chalcopyrite CdSnAs2 in I-42d was studied in HSE06 with spin-orbit coupling, where its bandgap calculated using HSE06 with SOC equals 0.35 eV and its E$_{inv}$ (HSE06, negative for inverted bands) equals 0.35 eV.

mercuric telluride (HgTe) in P$\bar{3}$m1 was studied in HSE06 with spin-orbit coupling, where its bandgap calculated using HSE06 with SOC equals 0.00 eV, its E$_{inv}$ (HSE06, negative for inverted bands) equals 0.06 eV and its HSE06 topological band gap equals 0.00 eV.

hexagonal GST124 was studied in HSE06 with spin-orbit coupling, where its bandgap calculated using HSE06 with SOC equals 0.07 eV, its E$_{inv}$ (HSE06, negative for inverted bands) equals 0.07 eV and its HSE06 topological band gap equals 0.00 eV.